DFT results

formula; symmetry; method; vibrational entropy S_vib at T = 50 K [J/(mol K)]; vibrational entropy S_vib at T = 100 K [J/(mol K)]; vibrational entropy S_vib at T = 200 K [J/(mol K)]; vibrational entropy S_vib at T = 298 K [J/(mol K)]; vibrational entropy S_vib at T = 600 K [J/(mol K)]; vibrational entropy S_vib at T = 1000 K [J/(mol K)]; experiment
hexagonal LaCuO2 (lanthanum copper oxide); P63/mmc; DFT-r2SCAN; 13.2; 37.6; 79.2; 110.4; 173.6; 223.2; -
orthorhombic Nd4N2Te3; Pnma; r2SCAN+rVV10; 52.2; 135.0; 251.1; 329.4; 477.9; 590.4; -
CaCd2P2; P-3m1; DFT-r2SCAN; 22.0; 63.0; 129.5; 174.5; 258.5; 322.0; -
rhombohedral Li8CeO6 (lithium cerium oxide); R-3; DFT-r2SCAN; 8; 42; 142; 242; 464; 645; -
monoclinic K2LaBiTe4 (potassium lanthanum bismuth telluride); P2/m; r2SCAN+rVV10; 75.2; 176.8; 304.0; 381.6; 520.0; 621.6; -
AgZr2(PO4)3; R-3c; DFT-r2SCAN; 52; 122; 254; 362; 605; 814; -
full-Heusler Co2MnGa; -; DFT-r2SCAN; 4.4; 24.4; 70.8; 105.2; 171.6; 222.0; -
triclinic NH4FeBr3; P1; r2SCAN+U+rVV10; 40.5; 101.7; 188.1; 244.8; 351.9; 441.0; -
cubic Sr6TaO8 (strontium tantalum oxide); Fm-3m; DFT-r2SCAN; 40; 128; 290; 411; 654; 840; -
scheelite-type ScVO4; I41/a; DFT-r2SCAN; 3.6; 19.2; 62.4; 100.8; 187.8; 259.8; -
MgSe; P63/m; r2SCAN+rVV10; 9.8; 24.4; 49.2; 66.8; 100.0; 125.2; MgSe (rock salt, Fm-3m): standard entropy 62.76 J/(mol K) (298 K)
orthorhombic Sb2O2(SO4); P21212; r2SCAN+rVV10; 24.3; 64.8; 136.8; 193.5; 319.5; 424.8; -